Computed values

- BaLaGa4 in Immm: r2SCAN absorption cross section per particle volume (C_abs/V) for a small sphere immersed in water, 400 to 700 nm 15 μm²/μm³, absorption cross section per particle volume (C_abs/V) for a small sphere immersed in water, 700 to 1350 nm 7.1 μm²/μm³
- Ca3Pt2Sn4 in C2/m: r2SCAN absorption cross section per particle volume (C_abs/V) for a small sphere immersed in water, 400 to 700 nm 16 μm²/μm³, absorption cross section per particle volume (C_abs/V) for a small sphere immersed in water, 700 to 1350 nm 6.2 μm²/μm³
- Hf4CuC3 in P63/mmc: r2SCAN absorption cross section per particle volume (C_abs/V) for a small sphere immersed in water, 400 to 700 nm 17 μm²/μm³, absorption cross section per particle volume (C_abs/V) for a small sphere immersed in water, 700 to 1350 nm 5.5 μm²/μm³
- MoRhPt2 in Pmm2: r2SCAN absorption cross section per particle volume (C_abs/V) for a small sphere immersed in water, 400 to 700 nm 6.6 μm²/μm³, absorption cross section per particle volume (C_abs/V) for a small sphere immersed in water, 700 to 1350 nm 2.5 μm²/μm³